Simulation summary

- InGaP<sub>2</sub> (space group Amm2): GFN1-xTB (tight binding) unit cell volume 770.5 Å³, number of atoms in the cell 32
- lithium molybdenum selenide (LiMo<sub>3</sub>Se<sub>3</sub>) (space group P6<sub>3</sub>/m): r²SCAN cell volume 284.6 Å³, number of formula units Z 2